We ran DFT-PBEsol on CaLa₃Fe₄C₄ (calcium lanthanum iron carbide) (No. 107) and found that its conventional cell volume is 390.8 Å³ and its number of atoms in the cell is 24.